formula  space group  theory  magnitude of ms(Os) with SOC [μ_B]
cubic KOs2O6  Fd-3m, No. 227  r2SCAN meta-GGA  0.59